Simulation summary

formula & symmetry & system & experiment & method & remark & result \\
\hline
Ge & - & complex formed by a lattice vacancy and substitutional tin & - & HSE06 hybrid DFT & - & net spin moment (charge -1) 1 μB; net spin moment (charge -2) 0 μB \\
wurtzite BeS & P6$_3$mc & at 16 GPa & BeS (cubic, F-43m) at ambient pressure: density = 2.36 g/cm³ (298 K) & r2SCAN meta-GGA & - & lattice constant a 3.287 Å; lattice constant c 5.436 Å; density 2.682 g/cm³; mean distance to the nearest neighbour 2.020 Å; shortest distance from S to its first shell of neighbours 2.020 Å; longest distance from S to its first shell of neighbours 2.027 Å \\
RbKO$_2$ & C2/c & +2.25% uniaxial strain along [001] & - & DFT (PBEsol) & without LO-TO splitting & highest zone-center phonon frequency 843 cm-1 \\
LiBe$_2$AlS$_4$ & I$\bar{4}$ & temperature: 300, grain: 20 & - & Boltzmann equation in r²SCAN & - & mean lattice thermal conductivity at 300 K by the Boltzmann equation in r2SCAN 37.97 W/(m K); lattice thermal conductivity in its worst direction at 300 K by the Boltzmann equation in r2SCAN 35.27 W/(m K); ratio of the best direction's lattice thermal conductivity to the worst's at 300 K by the Boltzmann equation in r2SCAN 1.11; mean width of the phonons, as a share of their frequency, at 300 K by the Boltzmann equation in r2SCAN 0.54 %; share of the lattice thermal conductivity that is tunnelling between modes at 300 K by the Boltzmann equation in r2SCAN 0.28 %; mean lattice thermal conductivity in r2SCAN at 300 K in grains of 20 nm 7.1 W/(m K) \\
Zr2NbRu & P4/mmm & - & - & r2SCAN meta-GGA & - & volume 19 Å³/atom \\
Tl$_5$Se$_2$Br & I4/mcm & - & - & r²SCAN and r²SCAN+rVV10 & - & static dielectric constant 38 \\
Cu$_4$In$_3$AlSe$_8$ & P1 & free carriers (electrons) & - & HSE06+SOC & - & Seebeck coefficient at 300 K (doping 1e+18 per cm³) -216 μV/K; Seebeck coefficient at 300 K (doping 1e+19 per cm³) -73 μV/K; Seebeck coefficient at 300 K (doping 1e+20 per cm³) -22 μV/K \\
LaOS(201) (Cmce)/Ge(100) (Fd$\bar{3}$m) stack & - & - & - & r²SCAN+rVV10 with HSE06 band edges & - & valence offset (film less substrate) -0.581 eV; conduction offset (film less substrate) 1.26 eV \\
ZnO(11$\bar{2}$0) (P6$_3$mc)/ZnS(100) (F$\bar{4}$3m) stack & - & - & the interface of ZnS with ZnO: valence band offset = 1.7 eV (ZnS's edge is the higher, film, 298 K, UPS), conduction band offset = 2.15 eV (ZnS's edge is the higher, film, 298 K, derived from measured valence offset and band gaps, UPS plus band gaps) & r²SCAN+rVV10 with HSE06 band edges & this method missed its lab check & valence offset (film less substrate) -0.46 eV; conduction offset (film less substrate) -1.35 eV \\
Rh2RuAl4 & R3m & -1% biaxial strain in the (0001) plane & - & HSE06 hybrid DFT & - & calculated band gap 0.0 eV \\
BaZn$_3$Ga(100) surface & I4mm & 6.7 Å film & - & DFT-LDA & - & work function 3.5 eV \\
AlGeTe$_3$ & Cmc2$_1$ & - & - & r²SCAN+rVV10 & - & reflectance (450 nm) 41 %; reflectance (550 nm) 36 %; reflectance (633 nm) 30 %; reflectance (650 nm) 31 % \\
hydromagnesite (Mg$_5$(CO$_3$)$_4$(OH)$_2$·4H$_2$O) & - & - & - & r²SCAN+rVV10 & - & mean Bader basin volume (Mg) 4.6 Å³; mean Bader basin volume (H) 2.0 Å³; mean Bader basin volume (C) 3.3 Å³; mean Bader basin volume (O) 15.2 Å³ \\
HoUSe4 & C2/m & - & - & r²SCAN+rVV10 & - & volume 30 Å³/atom \\
NaLaGa$_4$S$_8$ & Fddd & sodium vacancy & - & r²SCAN with HSE06 band edges & further charges may be stable & transition level above valence band (0/-1) 0.52 eV; transition level below conduction band (0/-1) 2.70 eV \\
LaPdSb3 & Pbcm & - & - & PBEsol+DMFT at 600 K with a fixed double counting, paramagnetic & - & paramagnet's gap by DMFT 0.0 eV; mass enhancement by DMFT 1.00; electronic heat capacity coefficient γ by DMFT, per formula unit 3.4 mJ/(mol K²); largest instantaneous local moment along one axis by DMFT 0.73 μB; paramagnet's largest lasting local moment along one axis by DMFT 0.00 μB \\
Lu$_3$S$_2$ & R$\bar{3}$m & - & - & rev-vdW-DF2 & - & formation energy -1.7 eV/atom \\
monoclinic HfO$_2$ & P2$_1$/c & complex formed by a hydrogen interstitial and a substitutional scandium impurity at the hafnium site & - & r2SCAN meta-GGA & - & transition level above valence band (0/-2) 3.56 eV \\
Cu$_2$HfSe$_3$ & C2/m & substitutional magnesium impurity at the copper site, site 4i at 0.04 0 0.16 & - & HSE06 hybrid DFT & - & transition level above valence band (+1/0) 1.21 eV; transition level below conduction band (+1/0) 0.06 eV \\
lacunar spinel GaMo$_4$S$_8$ & F$\bar{4}$3m & - & - & HSE06+D3 & - & calculated band gap 0.9 eV \\
Co$_3$B$_7$O$_{13}$I & R3c & - & - & r²SCAN+U & - & field gradient Vzz (Co) 10.1 ×10²¹ V/m²; field gradient's asymmetry (Co) 0.31; quadrupole coupling size (Co) 103 MHz; highest NQR line (Co) 21.8 MHz; field gradient Vzz (I) 2.32 ×10²¹ V/m²; field gradient's asymmetry (I) 0.29 \\
La$_4$BiSbSe$_2$ & P2/m & - & - & r²SCAN+rVV10 & - & elastic constant (C11) 106 GPa; elastic constant (C12) 34.2 GPa; elastic constant (C13) 48.9 GPa; elastic constant (C22) 110 GPa; elastic constant (C23) 50.0 GPa; elastic constant (C33) 93.4 GPa \\
HfTaNb$_2$C$_2$N$_2$ & I4/mmm & - & - & PBEsol with the coupling to phonons & - & Sommerfeld coefficient γ 15.36 mJ/(mol K²) \\
Ca2LaGaN & Cmmm & - & - & PET-MAD-S 1.6 (machine-learned potential) & - & volume 24 Å³/atom \\
NbP2 & C2/m & +0.5% biaxial strain in the (001) plane & - & PET-OMat-S (machine-learned potential) & - & energy relative to the unstrained cell 0.654 meV/atom; mean in-plane stress, positive in tension 1.279 GPa \\
CuTiF$_6$ & P$\bar{1}$ & - & - & r²SCAN+U & - & net magnetic moment 0.0 μB/atom \\
Sc$_3$Pt$_3$CuGe$_2$ & P$\bar{6}$2m & - & - & r2SCAN meta-GGA & - & mean Bader basin volume (Sc) 10.7 Å³; mean Bader basin volume (Pt) 22.3 Å³; mean Bader basin volume (Cu) 11.9 Å³; mean Bader basin volume (Ge) 19.4 Å³ \\
Ba$_2$TaO$_4$ & I4/mmm & at 6 GPa & - & SevenNet-0 (machine-learned potential) & - & volume 16 Å³/atom \\
BaCa$_2$In$_6$O$_{12}$ & P$\bar{6}$ & - & - & r2SCAN meta-GGA & - & elastic constant (C11) 234 GPa; elastic constant (C12) 107 GPa; elastic constant (C13) 94.5 GPa; elastic constant (C33) 297 GPa; elastic constant (C44) 59.6 GPa \\
V$_2$IrPd & Pmmn & - & - & r2SCAN meta-GGA & - & states at Fermi level with spin-orbit coupling 0.68 per eV per atom \\
Cd2Mg2STeSe2 & Amm2 & - & - & r2SCAN meta-GGA & - & calculated band gap 1.6 eV \\
TlBF4 & Pnma & holes & - & r²SCAN+SOC & - & Seebeck coefficient at 900 K (doping 1e+18 per cm³) 854 μV/K; Seebeck coefficient at 900 K (doping 1e+19 per cm³) 655 μV/K; Seebeck coefficient at 900 K (doping 1e+20 per cm³) 457 μV/K; Seebeck coefficient at 900 K (doping 1e+21 per cm³) 262 μV/K \\